Within r2SCAN+rVV10, La6Co2Pd (P-31m) is found to have a 4d orbital population per Pd atom (occupied states) of 9.1 and an EF-referenced center of mass of the occupied Pd 4d partial DOS of -3.96 eV.
ScNiSb (P63/mmc) was studied in DFT (r2SCAN), where its 3d orbital population per Sc atom (occupied states) equals 1.9, its EF-referenced center of mass of the occupied Sc 3d partial DOS equals -2.17 eV, its 3d orbital population per Ni atom (occupied states) equals 9.0, its EF-referenced center of mass of the occupied Ni 3d partial DOS equals -1.86 eV, its 5s orbital population per Sb atom (occupied states) equals 1.6 and its EF-referenced center of mass of the occupied Sb 5s partial DOS equals -10.24 eV.
Within r2SCAN+rVV10, La3PtBi (Pnma) is found to have a 5d orbital population per La atom (occupied states) of 2.1, an EF-referenced center of mass of the occupied La 5d partial DOS of -2.00 eV, a 4f orbital population per La atom (occupied states) of 0.1, an EF-referenced center of mass of the occupied La 4f partial DOS of -2.09 eV, a 5d orbital population per Pt atom (occupied states) of 8.8 and an EF-referenced center of mass of the occupied Pt 5d partial DOS of -3.73 eV.
PdF2-type NiF2 (Pa-3) was studied in r2SCAN+U, where its 3d orbital population per Ni atom (occupied states) equals 8.1, its mean energy of the filled nickel 3d states measured from the valence band edge equals -1.91 eV, its 2p orbital population per F atom (occupied states) equals 5.7 and its mean energy of the filled fluorine 2p states measured from the valence band edge equals -3.37 eV.